First-principles data

BiNi6Sb (Cmmm)
functional: MACE-MPA-0 (machine-learned potential)
cell volume V (16 atoms): 213.6 Å³

SnZrO4 (I4_1md)
functional: r2SCAN meta-GGA
volume of the unit cell: 301.4 Å³
number of formula units Z: 4

SnMgN2 (P3m1)
functional: DFT-LDA
volume of the unit cell: 54.28 Å³
number of formula units Z: 1

BaSiSe3 (C2/m)
functional: LAK
unit cell volume: 605.3 Å³
number of formula units Z: 4

Zn2KRbP2 (P-3m1)
functional: r2SCAN+rVV10
volume of the conventional unit cell: 148.1 Å³
number of formula units Z: 1

AlBN2 (P-6m2)
functional: DFT-LDA
cell volume (16 atoms): 189.2 Å³

NbTiLu2O7 (Cmcm)
functional: r2SCAN meta-GGA
unit-cell volume: 531.8 Å³
number of formula units Z: 4

Li4SeBr2 (R3m)
functional: r2SCAN+D4
volume of the conventional unit cell (hexagonal axes, Z = 3): 450.0 Å³

Si6C5Ge (Cm)
functional: DFT (PBE)
cell volume: 286.3 Å³
number of atoms in the cell: 24

CdAgMgY (F-43m)
functional: r2SCAN meta-GGA
unit-cell volume: 351.7 Å³
number of atoms in the cell: 16

HgSnBiAs (I212121)
functional: PET-OMat-S (machine-learned potential)
unit cell volume: 553.9 Å³
number of formula units Z: 4

InTlSeCl6 (I-4)
functional: DFT (PBEsol)
cell volume: 462.1 Å³
number of atoms in the cell: 18

MoHfW2Se8 (P1)
functional: rev-vdW-DF2
volume of the conventional unit cell (Z = 1): 253.9 Å³

NbSi3C2Ge2 (P3m1)
functional: DFT (PBE)
unit cell volume (8 atoms): 115.9 Å³

K7O2Br3 (I4/mmm)
functional: vdW-DF-cx
unit cell volume (24 atoms): 714.2 Å³
volume per atom: 29.76 Å³

Cu2RhMg3 (P4/mmm)
functional: r2SCAN+SOC
volume of the unit cell: 90.41 Å³
number of formula units Z: 1
volume per atom: 15.07 Å³

Be2Cu3O5 (P4_2/mmc)
functional: r2SCAN+U
unit cell volume: 182.2 Å³
number of formula units Z: 2

stannite HgCu2GeTe4
functional: r2SCAN meta-GGA
unit-cell volume: 458.9 Å³
number of formula units Z: 2

InGa5NP4As (R3)
functional: GFN1-xTB (tight binding)
unit cell volume (hexagonal axes): 768.9 Å³
number of atoms in the cell: 36

TlScTe2 (P63/mmc)
functional: r2SCAN+rVV10
volume of the conventional unit cell: 252.2 Å³
number of atoms in the cell: 8

HfCaO3 (P4_2mc)
functional: r2SCAN meta-GGA
unit cell volume: 514.0 Å³
number of formula units Z: 8

NaOsO3 (Pnma)
functional: r2SCAN meta-GGA
unit cell volume: 216.0 Å³
number of formula units Z: 4
volume per atom: 10.80 Å³

Sb2Al3PAs4 (Imm2)
functional: PET-OMat-S (machine-learned potential)
volume of the unit cell: 538.9 Å³
number of atoms in the cell: 20

Al2Rh4BaAs2 (I4/mmm)
functional: r2SCAN meta-GGA
unit cell volume (Z = 2): 319.9 Å³